We ran r²SCAN on the Ni2Cu3Al3(01-18) surface [R-3m] (remark: on (01−18), nearest to Ni) and found that its barrier to splitting gaseous H2 in r2SCAN is 0.18 eV.